At the r2SCAN+rVV10 level, KYSnBr6 (P-31c, trigonal) shows an energy above hull of 26 meV/atom, a cohesive energy of 3.62 eV/atom, a density of 3.71 g/cm³ and a formation energy with spin-orbit coupling of -1.656 eV/atom.

At the r2SCAN+rVV10 level, Tl8Br4Cl3F (C2/m, monoclinic) shows an energy above hull of 59 meV/atom, a cohesive energy of 2.96 eV/atom, a density of 6.66 g/cm³ and a formation energy with spin-orbit coupling of -1.023 eV/atom.

At the rVV10 level, NTe2O (P-1, triclinic) (remark: without LO-TO splitting) shows a highest zone-center phonon frequency of 707 cm⁻¹.

At the DFT (r2SCAN) level, LiGe (I4_1/amd, tetragonal) shows a width of the hyperbolic range of photon energy of 0.00 eV, a chroma C* of 1, a lightness L* of 85, a redness a* of 1, a yellowness b* of 0.0 and a least plasma energy over polarisations of 4.01 eV.

At the hybrid DFT (HSE06) level, Na6CuF8 (I4/mmm, tetragonal) shows a theoretical band gap of 4.49 eV.

According to DFT (r2SCAN), Pt2RhIn (I-4m2, tetragonal) has a resistivity times mean free path along worst axis of 10.4 ×10⁻¹⁶ Ω m² and a spin polarisation of current of 32 %.

According to hybrid DFT (HSE06), LiMgPtBi (F-43m, cubic) (constrained to the LiMgPtSb lattice) has a Poisson's ratio (Hill average) of 0.378, a longitudinal speed of sound in a polycrystal of 3.838 km/s, a transverse speed of sound in a polycrystal of 1.702 km/s and an elastic Debye temperature of 222.9 K.

According to HSE06+SOC, mobile electrons in Zn2Ni3O8 (C2/m, monoclinic) has a Seebeck coefficient at 300 K (doping 1e+18 per cm³) of -611 μV/K, a Seebeck coefficient at 300 K (doping 1e+19 per cm³) of -414 μV/K, a Seebeck coefficient at 300 K (doping 1e+20 per cm³) of -231 μV/K and a Seebeck coefficient at 300 K (doping 1e+21 per cm³) of -108 μV/K.